Computed values

According to r2SCAN, a random alloy of Ni0.492Cu0.508 (space group Fm-3m) has an average magnitude of the local Ni spin moment (atomic spheres) of 0.51 μ_B.

According to r²SCAN+U, a substitutionally disordered alloy of Ni₁.₇₅Mg₀.₂₅V₂O₇ (space group P2₁/c) has an average magnitude of the local Ni spin moment (atomic spheres) of 1.68 μ_B.

According to r2SCAN, a substitutionally disordered alloy of CaRu₀.₂₅Rh₀.₇₅O₃ (space group Pnma) has an average magnitude of the local Rh spin moment (atomic spheres) of 0.40 μ_B, an average magnitude of the local Ru spin moment (atomic spheres) of 1.42 μ_B and an average magnitude of the local O spin moment (atomic spheres) of 0.13 μ_B.

At the r²SCAN+U level, a substitutionally disordered alloy of In₂V₀.₃₇₅Ti₀.₆₂₅O₅ (space group Pna2₁) shows an average magnitude of the local V spin moment (atomic spheres) of 0.74 μ_B.